orthorhombic Ti2ON2 (space group Ibca) | r2SCANh | net moment 0.00 μB/formula unit
monoclinic Ag3ZnF6 (space group P2_1/c) | DFT-r2SCAN | magnetic moment per formula unit 0.00 μB
Tl2BiClF4 (space group P4/mmm) | r2SCAN+rVV10 | total magnetic moment per formula unit 0.00 μB
tetragonal Cs2KNiF6 (space group I4/mmm) | r2SCAN+U (remark: the magnetic order is undecided) | magnetic moment per formula unit 1.0 μB